First-principles data

[r2SCAN] Ac3AlTe6 (Cmc21): incompressibility = 36 GPa
[r2SCAN] AlInZrHf (P4mm): formation energy from the elements = -0.41 eV/atom
[r2SCAN] Al2Au4TiSc (P4/mmm): incompressibility = 142 GPa
[r2SCAN] NbMnCo (Imma): ħω_p = 3.30 eV, Fermi velocity v_F (rms) = 2.39 ×10⁵ m/s, interconnect figure of merit ρλ = 11.7 ×10⁻¹⁶ Ω m², smallest principal plasma frequency = 3.19 eV, largest principal plasma frequency = 3.40 eV, ρλ along the most favorable axis = 11.4 ×10⁻¹⁶ Ω m²
[r2SCAN] SnRu2Ge (P4/mmm): ρλ along the worst axis = 20.5 ×10⁻¹⁶ Ω m²
[r2SCAN shifted to the HSE06 gap] CaY2S4 (Pnma): refractive index at 589 nm for light polarized along a = 2.45, refractive index along the b axis at 589 nm = 2.50, index of refraction for c-polarized light (589 nm) = 2.50
[r2SCAN] AlInN2 (P-4m2), under an applied pressure of 2 GPa: hole effective mass (harmonic mean over directions) = 0.416 m0
[r2SCAN+rVV10] PdPtTe3Se, neutral vacant Se site (Va_Se) in a sheet, 24-atom supercell: thickness t measured between outermost atomic centres = 8.104 Å, average nearest-neighbor outward relaxation at the defect site = 0.137 Å, greatest distance moved by any host atom = 0.295 Å
[r2SCAN+rVV10] C11H14ClNO3S (P-1): average C Bader charge = 0.13 e, average H Bader charge = 0.08 e, average O Bader charge = -1.33 e, average N Bader charge = -1.46 e, average S Bader charge = 3.17 e, average Cl Bader charge = -0.24 e
[optB86b-vdW] 2H-CuYO2 (P6_3/mmc): calculated energy gap = 2.76 eV [experiment: CuYO2 (phase not stated): optical gap = 3.5 eV]
[r2SCAN] CrMnCuS4 (Imma): rms atomic displacement of copper per Cartesian direction at 298 K = 0.093 Å, rms atomic displacement of manganese per Cartesian direction at 298 K = 0.075 Å, rms atomic displacement of chromium per Cartesian direction at 298 K = 0.074 Å, rms atomic displacement of sulfur per Cartesian direction at 298 K = 0.079 Å
[r2SCAN+rVV10] LaNaFr2Br6 (Fm-3m): splitting of the top two valence bands = 0.00 eV
[r2SCAN+rVV10] BaSbAs (P3m1), Ni incorporated on the As sublattice (Ni_As), 1-in-9 replacement: energy of substitution = 0.51 eV
[r2SCAN] Ba5Ga3Al2Sn (P-6m2): reflectance at a wavelength of 450 nm = 48 %, reflectance at a wavelength of 550 nm = 50 %, reflectance at a wavelength of 633 nm = 51 %, reflectance at a wavelength of 650 nm = 51 %
[r2SCAN+rVV10] AgSr2Sb2 (C2/m): absorptive part of the interband relative permittivity at 3 eV = 12, absorptive part of the interband relative permittivity at 5 eV = 6.7
[HSE06] AgLaCaF6 (P3): calculated energy gap = 5.51 eV
[r2SCAN] ScNi4Pt (F-43m): shear modulus μ = 94.2 GPa, Young's modulus of elasticity = 243 GPa, Poisson's ratio σ = 0.29, ρ = 10.4 g/cm³, incompressibility K = 193 GPa, elastic anisotropy (universal index) = 0.02
[r2SCAN+rVV10 shifted to the HSE06 gap] Nb2PbTl2O7 (C2/m): calculated onset energy in excess of the band gap E_g = 1.23 eV, lowest photon energy with direct absorption coefficient α_dir ≥ 10 μm⁻¹ = 4.01 eV, 589 nm absorption coefficient due to k-conserving transitions = 0.00 per μm, limiting efficiency of a 0.5-micrometre-thick solar cell based on the direct absorption spectrum = 0.4 %
[r2SCAN] Sn3TiO8 (Immm), temp. 300 K: phonon thermal conductivity = 21 W m⁻¹ K⁻¹, isotope-pure lattice thermal conductivity (LTC) = 22 W m⁻¹ K⁻¹, κ_L at 100 nm grain size = 13 W m⁻¹ K⁻¹, lattice heat diffusivity = 8.1 mm²/s, volumetric heat capacity at constant volume = 2.64 MJ/(m³ K), heat-capacity-weighted anharmonic linewidth-to-frequency ratio in percent = 1.4
[r2SCAN] Cu3PSe4 (P-43m): absorptive part of the interband relative permittivity at 3 eV = 6.7, absorptive part of the interband relative permittivity at 5 eV = 6.8
[r2SCAN+U] SnCrLi2F6 (P1): principal EFG component V_zz at the Cr site = -2.16 ×10²¹ V/m², EFG asymmetry (Cr) = 0.86, absolute value of eQV_zz/h at the chromium nucleus = 7.83 MHz, max. NQR freq. (Cr) = 4.37 MHz, principal EFG component V_zz at the Sn site = -19.7 ×10²¹ V/m², EFG asymmetry (Sn) = 0.25
[r2SCAN+D3(BJ)] Mo2WS2Te4 (P3m1), [11-20] axis strained by +2%, remaining dimensions unchanged: energy difference ΔE with respect to the unstrained lattice = 4.320 meV per atom, uniaxial stress (tension positive) = 3.006 GPa
[r2SCAN+rVV10] La6As3SeS2 (C2/m): V/N = 27.8 Å³ per atom
[r2SCAN] CuIrLa4 (P2_1/m): reflectance at a wavelength of 450 nm = 44 %, reflectance at a wavelength of 550 nm = 59 %, reflectance at a wavelength of 633 nm = 65 %, reflectance at a wavelength of 650 nm = 66 %